First-principles data

Calculations on Dy₃FeGaS₇ (P6₃) with r²SCAN yield a nearest-neighbour Ga–S distance of 2.25 Å, a nearest-neighbour Fe–S distance of 2.46 Å and a nearest-neighbour Dy–S distance of 2.74 Å.
With r²SCAN, we obtain for GaTiTaO6 (P42nm) a nearest-neighbour Ti–O distance of 1.96 Å, a nearest-neighbour Ga–O distance of 1.97 Å and a nearest-neighbour Ta–O distance of 1.98 Å.
With r²SCAN, we obtain for Zr₄Cu₃As₈ (P4̄m2) a nearest-neighbour Cu–As distance of 2.39 Å, a shortest As–As distance of 2.67 Å and a nearest-neighbour Zr–As distance of 2.82 Å.
With r²SCAN, we obtain for FeRh₅Zn₂ (I4/mmm) a nearest-neighbour Rh–Zn distance of 2.62 Å, a nearest-neighbour Fe–Rh distance of 2.64 Å and a shortest Rh–Rh distance of 2.64 Å.